VCuZn2 in P4/mmm
functional: r2SCAN
nearest neighbours (Cu–Zn): 2.55 Å
nearest neighbours (V–V): 2.70 Å

Lu2(CN2)3 in R-3c
functional: r2SCAN
nearest neighbours (C–N): 1.22 Å
nearest neighbours (Lu–N): 2.28 Å

Ba2NbS4 in I4/mmm
functional: r2SCAN+rVV10
nearest neighbours (Nb–S): 2.40 Å
nearest neighbours (Ba–S): 3.08 Å

SrCa2Au2 in Cmc21
functional: r2SCAN
nearest neighbours (Ca–Au): 2.95 Å
nearest neighbours (Sr–Au): 3.22 Å

monoclinic Eu₂AlH₇ in C2/c
functional: r2SCAN
nearest neighbours (Al–H): 1.71 Å
nearest neighbours (Eu–H): 2.36 Å